DFT results

Q: What does r2SCAN+rVV10 give for C<sub>19</sub>H<sub>14</sub>O<sub>4</sub> in P-1?
A: The hole mass (at 4° from [1−11]) is 3.2 m_e and the hole mass (at 22° from a) is 9.3 m_e.

Q: What does DFT (r2SCAN) give for BaRuZn<sub>3</sub> in Imma?
A: The electrons per atom (filled shells, Ba 5p) is 6.0, the band centre from the Fermi level (filled shells, Ba 5p) is -13.91 eV, the electrons per atom (filled shells, Ru 4d) is 8.2, the band centre from the Fermi level (filled shells, Ru 4d) is -1.62 eV, the electrons per atom (filled shells, Zn 3d) is 10 and the band centre from the Fermi level (filled shells, Zn 3d) is -7.05 eV.

Task: estimate the DFT (r2SCAN) result for Mg<sub>2</sub>CdSeS<sub>2</sub> in Cmc2<sub>1</sub> (remark: signs depend on the cell's orientation).
Answer: second-harmonic coefficient (d33) 4.47 pm/V, second-harmonic coefficient (d32) -2.71 pm/V and second-harmonic coefficient (d31) -2.41 pm/V

Q: What does DFT (r2SCAN) give for Rh5ZnIn4 in P4/mmm?
A: The nearest neighbours (Rh–Zn) is 2.66 Å and the nearest neighbours (Rh–In) is 2.73 Å.